Task: estimate the DFT-PBE result for Ba2Co2Al in C2.
Answer: cell volume (20 atoms) 507.8 Å³

Task: estimate the DFT-PBE result for PbBi2O4 in Cmc21.
Answer: unit cell volume 583.2 Å³ and number of formula units Z 4